Simulation summary

Task: estimate the r2SCAN+U result for BiVO(PO4) (space group No. 2).
Answer: Neel temperature 4.1 K, mean field temperature 28 K, Curie Weiss temperature -28 K, magnon bandwidth 3.0 meV, fastest magnon speed 1.5 km/s and slowest magnon speed 0.50 km/s

Task: estimate the r2SCAN with HSE06 band edges result for Be on B's site in LiBO2 (space group I-42d).
Answer: zero phonon line (electron capture at charge 0) 7.24 eV, relaxation energy (electron capture at charge 0) 1.55 eV, mean phonon energy (electron capture at charge 0) 108 meV, lower bound on the Huang Rhys factor (electron capture at charge 0) 14.4, classical barrier to nonradiative capture (electron capture at charge 0) 5.20 eV and emission peak if radiative (electron capture at charge 0) 5.69 eV

Q: What does r²SCAN give for a neutral cesium vacancy in Cs2Pd2CoS4 (space group No. 69) (36-atom cell, from the pure elements)?
A: The formation energy is 2.46 eV.

Task: estimate the r2SCAN+rVV10 result for CaZnBi (space group C2/m).
Answer: colour CIELAB (L*) 76, colour CIELAB (a*) -1, colour CIELAB (b*) -4 and colour CIELAB (C*) 4